At the r2SCAN+SOC level, CaMoN<sub>3</sub> [C2/m, No. 12] (remark: The undoped crystal's own electrons and holes change the coefficient by 10 μV/K or more up to 10¹⁹ per cm³ at 900 K, and the second set's often at heavier doping and lower temperature too. Those values hang on the gap, and on giving electrons and holes the same relaxation time. r2SCAN usually makes a gap too narrow. HSE06 gives these bands a gap of 1.73 eV) shows an intrinsic charge-carrier density (n<sub>i</sub>, 600 K) of 2.2e+16 per cm³ and an intrinsic charge-carrier density (n<sub>i</sub>, 900 K) of 1.5e+18 per cm³.
At the DFT-LDA level, Zr substituting for Ta in TaCoNiAl [F-43m] (1 in 8) shows an electronic DOS in a window of about ±0.4 eV centered on the Fermi energy of 0.873 states/eV per atom, a total magnetic moment per cell of 0.009 Bohr magnetons and a maximum atom-resolved spin moment of 0.002 Bohr magnetons.
According to r2SCAN meta-GGA, Co2WAl [P4/mmm] has an electric field gradient V<sub>zz</sub> at Co of 0.56 ×10²¹ V/m², an EFG asymmetry parameter η at the Co site of 0.00, a Co NQCC (absolute value) of 5.64 MHz, a position of the highest-frequency peak in the cobalt NQR spectrum of 1.21 MHz, an electric field gradient V<sub>zz</sub> at W of 9.38 ×10²¹ V/m² and an EFG asymmetry parameter η at the W site of 0.00.
At the DFT (PBEsol) level, InAl4Sb5 [I-4] (remark: doubtful) shows a static dielectric constant of 14.3.
At the PBEsol+DMFT level, Fe substituting for Ta (site 1 of 2) in 6R-TaS2 [R3m] (1 in 8) shows a maximum PM-phase persistent d-shell moment of 0.076 Bohr magnetons and a max. instantaneous d moment of 1.550 Bohr magnetons.
According to r2SCAN+U+rVV10 shifted to the HSE06 gap, CsNiRhBr6 [P312] has an ordinary refractive index at 589 nm of 2.13 and a refractive index along the c axis at 589 nm of 2.01.
At the r2SCAN meta-GGA level, ScHfGe<sub>2</sub> (111) [Amm2, No. 38] (top layer Ge, then Sc) shows a work function φ of 4.14 eV.
According to r2SCAN+rVV10 with HSE06 band edges, Ho<sub>In</sub> in ZnIn<sub>2</sub>TeSe<sub>3</sub> [P1, No. 1] (1a (0.26, 0.77, 0.51), allowed μ<sub>i</sub> giving the lowest defect ΔH<sub>f</sub>) has a formation energy at the VBM for charge state +1 of 1.27 eV, a formation energy at the VBM for charge state 0 of 1.47 eV, a formation energy at the VBM for charge state -1 of 3.70 eV and a formation energy at the VBM for charge state -2 of 5.30 eV.